Simulation summary

When Ca4NTe2 in I4/mmm is calculated with r²SCAN+rVV10, the distance to the convex hull is 74 meV per atom, the cohesive energy is 4.11 eV atom⁻¹, the DOS at the Fermi level is 0.46 per eV per atom, the band-structure Sommerfeld coefficient γ_band is 7.56 mJ/(mol K²), the density is 3.98 g/cm³ and the DFT+SOC formation energy is -1.438 eV atom⁻¹.
We ran r²SCAN on Ba2Si3 in Cmcm and found that its distance to the convex hull is 24 meV per atom, its cohesive energy is 4.09 eV atom⁻¹, its DOS at the Fermi level is 0.39 per eV per atom, its band-structure Sommerfeld coefficient γ_band is 4.60 mJ/(mol K²) and its density is 4.33 g/cm³.
We ran r²SCAN on Y2TiFeSi2 in P-4m2, #115 and found that its distance to the convex hull is 55 meV per atom, its cohesive energy is 5.14 eV atom⁻¹, its DOS at the Fermi level is 0.61 per eV per atom, its band-structure Sommerfeld coefficient γ_band is 8.64 mJ/(mol K²) and its density is 4.81 g/cm³.
We ran r²SCAN on Sc2PdGa9 in P4/mmm and found that its distance to the convex hull is 76 meV per atom, its cohesive energy is 3.52 eV atom⁻¹, its DOS at the Fermi level is 0.29 per eV per atom, its band-structure Sommerfeld coefficient γ_band is 8.2 mJ/(mol K²) and its density is 6.89 g/cm³.
We ran r²SCAN on Zr4NiZn3 in P4/mmm, #123 and found that its distance to the convex hull is 50 meV per atom, its cohesive energy is 4.28 eV atom⁻¹, its DOS at the Fermi level is 0.48 per eV per atom, its band-structure Sommerfeld coefficient γ_band is 9.04 mJ/(mol K²) and its density is 7.20 g/cm³.
When MnTi2Te6 in C2/m is calculated with r²SCAN+rVV10, the distance to the convex hull is 18 meV per atom, the cohesive energy is 3.82 eV atom⁻¹, the DOS at the Fermi level is 0.34 per eV per atom, the band-structure Sommerfeld coefficient γ_band is 7.20 mJ/(mol K²), the density is 6.23 g/cm³ and the DFT+SOC formation energy is -0.673 eV atom⁻¹.
When CaSc2Pd2 in P4/mbm, #127 is calculated with r²SCAN, the distance to the convex hull is 100 meV per atom, the cohesive energy is 4.30 eV atom⁻¹, the DOS at the Fermi level is 0.76 per eV per atom, the band-structure Sommerfeld coefficient γ_band is 8.95 mJ/(mol K²) and the density is 5.37 g/cm³.
We ran r²SCAN on V2Ru in C2/m and found that its distance to the convex hull is 47 meV per atom, its cohesive energy is 5.54 eV atom⁻¹, its DOS at the Fermi level is 0.69 per eV per atom, its band-structure Sommerfeld coefficient γ_band is 4.89 mJ/(mol K²) and its density is 8.50 g/cm³.